{"compound": "VCrNi₆", "space_group": "Pmm2, orthorhombic", "method": "r²SCAN", "unit cell volume [Å³]": 87.04, "number of formula units Z": 1, "volume per atom [Å³]": 10.88}
{"compound": "AgMgInTe₃", "space_group": "Cm, monoclinic", "method": "r2SCAN+rVV10", "unit cell volume (Z = 2) [Å³]": 401.6, "volume per atom [Å³]": 33.47}